Simulation summary

With r2SCAN meta-GGA, we obtain for a neutral vacancy on the neodymium sublattice (V_Nd) in NdCu₂Ge₂ (I4/mmm, no. 139) (Nd-rich regime) an unrelaxed formation energy E_f of 4.60 eV and a net magnetic moment change without the 4f contribution of 0.0 μ_B.
Calculations on Cu2Sb2Se5 (C2/m) with r2SCAN+rVV10 yield a bulk modulus K of 34 GPa.